Computed values

Q: What does r²SCAN give for monoclinic Fe16 Ge1 Rb4 Te19 (C2, #5)?
A: The ρ is 5.12 g/cm3, the energy above the convex hull of competing phases is 86 meV per atom and the cohesive energy per atom is 3.38 eV/atom.

Task: estimate the r²SCAN result for hexagonal C2 Ga1 Sc4 Si1 (P6̄m2, #187).
Answer: principal component of the electric field gradient at the gallium site -20.5 ×10²¹ V/m², asymmetry parameter η of the Ga EFG tensor 0.00, unsigned quadrupole coupling constant (QCC) of Ga 84.6 MHz, maximum gallium nuclear quadrupole resonance (NQR) frequency 42.3 MHz, principal component of the electric field gradient at the silicon site -11.0 ×10²¹ V/m² and asymmetry parameter η of the Si EFG tensor 0.00

Q: What does r²SCAN give for Zr4N3H (Pm-3m)?
A: The ρ is 7.03 g/cm3, the energy above the convex hull of competing phases is 96 meV per atom, the cohesive energy per atom is 6.46 eV/atom and the total DOS at the Fermi energy is 0.41 per eV per atom.

Q: What does r2SCAN+rVV10 give for orthorhombic ordered Rb₀.₅Li₀.₅Cl (Cmcm, #63)?
A: The K_0 is 22 GPa.

Q: What does r²SCAN give for hexagonal Ca2 Pd6 Zn9 (P6/mmm, #191)?
A: The formation enthalpy is -0.47 eV/atom.

Task: estimate the r²SCAN result for CoGa2Al6 (P-62m).
Answer: Co 3d electron count per atom (filled states) 8.1, Co 3d-band center vs. E_F (occupied states) -1.97 eV, Ga 4s electron count per atom (filled states) 1.1, Ga 4s-band center vs. E_F (occupied states) -6.41 eV, Ga 4p electron count per atom (filled states) 2.4 and Ga 4p-band center vs. E_F (occupied states) -3.54 eV

Q: What does r2SCAN+rVV10 give for tetragonal Be1 Sb2 Sn1 (I4̄2d, #122) (at 300 K)?
A: The third-order force as a percentage of the second-order force for classical thermal displacements is 17, the percentage contribution of four-phonon processes to the scattering of heat-carrying phonons is 8 and the percentage of κ_lat carried by phonon coherences is 0.00.

Task: estimate the r2SCAN+rVV10 result for tetragonal I1 S8 Ta2 (I422, #97).
Answer: optical reflectivity R at 450 nm 37 %, optical reflectivity R at 550 nm 31 %, optical reflectivity R at 633 nm 26 % and optical reflectivity R at 650 nm 26 %

Task: estimate the r²SCAN result for orthorhombic Fe1 Sb1 Ti1 (Pnma, #62).
Answer: plasma frequency 1.80 eV, rms electron group velocity at E_F 2.46 ×10⁵ m/s, product of resistivity and mean free path 41.1 ×10⁻¹⁶ Ω m², lowest plasma frequency ω_p 1.53 eV, Drude plasma energy (maximum over directions) 1.98 eV and resistivity scaling figure of merit ρλ for the best axis 33.9 ×10⁻¹⁶ Ω m²

Task: estimate the r²SCAN result for SrIr5Zn7 (Imm2).
Answer: unscreened intraband plasma energy 2.62 eV, smallest principal Drude plasma energy ħω_p 1.86 eV, lowest plasmon frequency 13.84 eV, localised surface plasmon Q factor (−ε_1/ε_2) for 633 nm light 0.10, percentage of solar radiation absorbed by an opaque slab 40 % and T_lum (film thickness 10 nm) 23 %

Q: What does r²SCAN give for tetragonal Al2 Ba2 Sn5 (P4/mmm, #123)?
A: The unscreened intraband plasma energy is 5.10 eV, the smallest principal Drude plasma energy ħω_p is 3.63 eV, the lowest plasmon frequency is 11.93 eV, the localised surface plasmon Q factor (−ε_1/ε_2) for 633 nm light is 0.71, the percentage of solar radiation absorbed by an opaque slab is 29 % and the T_lum (film thickness 10 nm) is 21 %.

Task: estimate the HISS result for Lu2PbI2 (R-3m) (-0.75% biaxial strain in the (0001) plane).
Answer: computed band-gap energy 0.47 eV